DFT results

Within r2SCAN+D3, PbCl2-type BaI2 is found to have a volume of the unit cell of 505.4 Å³ and a number of atoms in the cell of 12. Within SOGGA, NiAs-type IrSn is found to have a volume of the unit cell (4 atoms) of 76.06 Å³. Within r2SCAN, NdFeSi2 (neodymium iron silicide) (Cmcm) is found to have a volume of the unit cell of 283.8 Å³ and a number of atoms in the cell of 16. Hg2Be2SSe3 (P3m1) was studied in r2SCAN, where its volume of the unit cell equals 176.7 Å³ and its number of formula units Z equals 1. Within rVV10, ZrSeS (P3m1) is found to have a volume of the unit cell (Z = 1) of 73.83 Å³ and a volume per atom of 24.61 Å³. Within SevenNet-l3i5 (machine-learned potential), Al2GaAs3 (I-4m2) is found to have a volume of the unit cell (Z = 2) of 284.9 Å³ and a volume per atom of 23.74 Å³. the Zr-Ti-Ga compound Zr2TiGa2 (P4/mbm) was studied in SevenNet-0 (machine-learned potential), where its volume of the unit cell (Z = 2) equals 191.7 Å³. PbSnSTe (P4/mmm) was studied in PBE, where its volume of the unit cell (Z = 1) equals 121.7 Å³ and its volume per atom equals 30.42 Å³. Al2In4SbPAs4 (Cm) was studied in MACE-MPA-0 (machine-learned potential), where its volume of the unit cell (Z = 2) equals 666.5 Å³. Within PET-MAD-S 1.6 (machine-learned potential), FrCsAgGaCl6 (F-43m) is found to have a volume of the unit cell of 1091 Å³, a number of formula units Z of 4 and a volume per atom of 27.27 Å³. In2GaP3 (indium gallium phosphide) (I-4m2) was studied in PET-OMAD-S (machine-learned potential), where its volume of the unit cell (Z = 2) equals 282.8 Å³ and its volume per atom equals 23.57 Å³. Within PBEsol, CoPdNi (P3m1) is found to have a volume of the unit cell (3 atoms) of 36.02 Å³ and a volume per atom of 12.01 Å³. SbSeBr (P-3m1) was studied in r2SCAN+D4, where its volume of the unit cell (6 atoms) equals 181.6 Å³. Within r2SCAN+U, MnF3 (manganese fluoride) (I4122) is found to have a volume of the unit cell of 634.9 Å³ and a number of atoms in the cell of 32. Within PBEsol, KYSe2 (potassium yttrium selenide) (P-3m1) is found to have a volume of the unit cell (4 atoms) of 113.8 Å³. Ca2CuSb (calcium copper antimonide) (I4/mmm) was studied in r2SCAN, where its volume of the unit cell (Z = 2) equals 204.8 Å³.